formula, symmetry, method, result
TaHf5C4, "C2/m, no. 12", r2SCAN, Hf 5d projected DOS at the Fermi level (states/eV per Hf atom) 0.76; Ta 5d projected DOS at the Fermi level (states/eV per Ta atom) 0.27; C 2p projected DOS at the Fermi level (states/eV per C atom) 0.14
Pd8Si, "I4/mmm, no. 139", r2SCAN, Pd 4d projected DOS at the Fermi level (states/eV per Pd atom) 1.13; Si 3p projected DOS at the Fermi level (states/eV per Si atom) 0.21